- monoclinic hafnium dioxide, magnesium–tin complex (Mg$_{Hf}$–Sn$_{Hf}$): HSE (remark: the host may rearrange around Mg_Hf–Sn_Hf(+1); a lower state of Mg_Hf–Sn_Hf(+1) may be missing) donor level (0/+) above E$_{v}$ 0.62 eV, donor level (0/+) below E$_{c}$ 5.07 eV